Task: estimate the r2SCAN result for monoclinic BaLu6Ge7O24 (space group #11).
Answer: static permittivity 10

Task: estimate the r2SCAN+D3(BJ) result for monoclinic ordered Sr2Zn0.5Cd0.5PAs (space group #6) (remark: doubtful).
Answer: static permittivity 17

Task: estimate the PBEsol result for rhombohedral ordered In0.4Al0.6As0.8P0.2 (space group #160) (remark: doubtful).
Answer: static permittivity 13

Q: What does r2SCAN give for TaNiGa (space group F-43m)?
A: The static permittivity is 31.

Q: What does r2SCAN and r2SCAN+rVV10 give for monoclinic Ba2SiSe4 (space group #11)?
A: The static permittivity is 13.

Task: estimate the r2SCANh result for cubic perovskite lithium barium fluoride.
Answer: static permittivity 13
In the lab, LiBaF3 (Pm-3m) shows a static permittivity of 11.71 (cubic).

Task: estimate the r2SCAN result for TlPd2Se3 (space group P-3m1).
Answer: static permittivity 28

Q: What does r2SCAN give for Li2O2 (space group C2/m)?
A: The static permittivity is 7.